Simulation summary

Task: estimate the hybrid DFT (HSE06) result for Sn4SbAs2 [Fmm2].
Answer: D(E) averaged from about 0.4 eV below to about 0.4 eV above EF 0.284 states/eV per atom

Task: estimate the Boltzmann equation in r²SCAN+U result for Ca2V3O8 [C2/m].
Answer: relative contribution of phonon coherences to the lattice thermal conductivity at 300 K (BTE, r2SCAN+U) 10.10 % and mean fractional phonon linewidth ⟨Γ/ω⟩ at T = 300 K from r²SCAN+U 3.5 %

Q: What does DFT (r2SCAN) give for La7Co2Ag2 [Imm2]?
A: The maximum ρλ over the transport axes is 48.7 ×10⁻¹⁶ Ω m².

Q: What does r²SCAN+rVV10 with HSE06 band edges give for C on O's site in WO(P2O7) [C2/m] (site 8j at 0.11 0.26 0.11) (remark: further charges may be stable)?
A: The no. of unpaired e⁻ (charge +4) is 0.00, the no. of unpaired e⁻ (charge +2) is 0.00, the no. of unpaired e⁻ (charge +1) is 1, the no. of unpaired e⁻ (charge 0) is 0.00 and the no. of unpaired e⁻ (charge -1) is 1.

Task: estimate the DFT (r2SCAN) result for Cs6BiSbSe6 [R3m].
Answer: enthalpy of formation -1.1 eV per atom

Task: estimate the DFT (r2SCAN) result for CePt2Sn [P63/mmc].
Answer: DOS at the Fermi level (SOC included) 1.11 per eV per atom

Task: estimate the DFT (r2SCAN) result for C49 TiSi2.
Answer: absorption cross section per unit volume of a small sphere in water from 400 to 700 nm 9.5 μm²/μm³ and absorption cross section per unit volume of a small sphere in water from 700 to 1350 nm 3.6 μm²/μm³

Q: What does DFT (r2SCAN) give for Y10IrAl3 [P63/mmc]?
A: The elastic constant C11 is 74.4 GPa, the elastic constant C12 is 42.8 GPa, the elastic constant C13 is 42.4 GPa, the elastic constant C33 is 99.5 GPa and the elastic constant C44 is 30.5 GPa.